| crystal | space group | case | theory | result |
|---|---|---|---|---|
| B2 HfPd | - | (111) facet, Hf-terminated, with Pd beneath | r2SCAN | workfunction 3.19 eV |
| SrIrSb | Pnma | - | r2SCAN | bandwidth of hyperbolic dispersion 0.00 eV; mean imaginary dielectric constant ε₂ due to interband transitions at wavelengths of 800 to 2500 nm 30 |
| Ni2S3 (nickel(III) sulfide) | R-3c, #167 | - | r2SCAN | S quadrupolar coupling magnitude 13.1 MHz; S NQR frequency ν_NQR (highest line) 6.54 MHz |
| AgAlZr2 | Pmmm, #47 | - | r2SCAN | reflectance at 450 nm 49 %; reflectance at 550 nm 53 %; reflectance at 633 nm 55 %; reflectance at 650 nm 55 % |